Computed values

r²SCAN+rVV10 predicts that Cs2ReO2Cl4 (space group I4/mmm) has a volume of the conventional unit cell (18 atoms) of 486.2 Å³ and a volume per atom of 27.01 Å³.
optB86b-vdW gives orthorhombic Sr-Ir compound Sr3Ir (space group Pnma) a unit cell volume of 545.1 Å³, a number of formula units Z of 4 and a volume per atom of 34.07 Å³.
GGA-PBEsol gives KSnP (space group P63mc) a unit-cell volume (6 atoms) of 173.0 Å³ and a volume per atom of 28.83 Å³.
SevenNet-l3i5 (machine-learned potential) gives tetragonal hafnium titanium nitride HfTiN2 (space group P4/mmm) a conventional cell volume of 43.08 Å³ and a number of formula units Z of 1.
PBE+D3(BJ) predicts that monoclinic titanium tin sulfide TiSnS4 (space group P2/m) has a volume of the conventional unit cell of 123.0 Å³ and a number of formula units Z of 1.
PBE+U predicts that monoclinic sodium iron fluoride NaFeF4 (space group P21/c) has a volume of the unit cell (24 atoms) of 326.2 Å³ and a volume per atom of 13.59 Å³.
r²SCAN gives hexagonal lanthanum nickel arsenide LaNiAs (space group P-6m2) a volume of the unit cell (Z = 1) of 61.71 Å³.
HSE predicts that rhombohedral Ga2AlB2N5 (space group R3m) has a volume of the unit cell (hexagonal axes) of 268.2 Å³, a number of atoms in the cell of 30 and a volume per atom of 8.940 Å³.
r²SCAN predicts that tetragonal samarium nickel silicide SmNiSi3 (space group I4mm) has a unit-cell volume (Z = 2) of 160.9 Å³.
GGA-PBEsol gives rhombohedral cadmium titanium tin oxide Cd2TiSnO6 (space group R3) a unit cell volume (hexagonal axes, Z = 3) of 373.1 Å³ and a volume per atom of 12.44 Å³.
vdW-DF2 gives trigonal Sc-Ni-Zn compound Sc3NiZn2 (space group P-3m1) a unit cell volume of 111.9 Å³, a number of formula units Z of 1 and a volume per atom of 18.65 Å³.
GGA-PBE predicts that hexagonal chromium manganese gallium carbide CrMnGaC (space group P63mc) has a volume of the conventional unit cell of 89.68 Å³ and a number of atoms in the cell of 8.
Stillinger-Weber (force field) predicts that wurtzite CdSe has a unit cell volume (Z = 2) of 110.7 Å³.
GGA-PBEsol predicts that trigonal Ti-Nb-Mo compound TiNbMo (space group P3m1) has a cell volume V (3 atoms) of 48.69 Å³.
PET-MAD-S 1.6 (machine-learned potential) gives AgRa2ReO6 (space group Fm-3m) a unit-cell volume (40 atoms) of 633.6 Å³.
r²SCAN+rVV10 predicts that trigonal MgSb4Te7 (space group P-3m1) has a unit cell volume of 383.6 Å³, a number of atoms in the cell of 12 and a volume per atom of 31.97 Å³.
GGA-PBEsol predicts that hexagonal yttrium cobalt telluride Y2Co2Te (space group P-6m2) has a unit-cell volume of 105.2 Å³ and a number of formula units Z of 1.
PET-OMat-S (machine-learned potential) gives trigonal lithium iridium selenide LiIrSe2 (space group P-3m1) a cell volume (4 atoms) of 73.68 Å³.
rVV10 gives trigonal Re2S2SeTe (space group P3m1) a unit cell volume of 121.4 Å³, a number of formula units Z of 1 and a volume per atom of 20.23 Å³.
r²SCAN+D3(BJ) gives triclinic C42H24N16Te2 (space group P-1) a cell volume V of 1001 Å³, a number of formula units Z of 1 and a volume per atom of 11.92 Å³.
r²SCAN predicts that orthorhombic Ba2CO4 (space group Pnma) has a volume of the conventional unit cell of 395.9 Å³ and a number of atoms in the cell of 28.
r²SCAN+rVV10 predicts that rhombohedral CdSb8As (space group R-3m) has a unit-cell volume (hexagonal axes) of 825.9 Å³ and a number of atoms in the cell of 30.
GGA-PBE gives tetragonal ZrSiO4 (space group P-4m2) a cell volume of 63.16 Å³ and a number of formula units Z of 1.
DFT-LDA gives zinc-blende ZnS (space group F-43m) a volume of the conventional unit cell (8 atoms) of 149.3 Å³.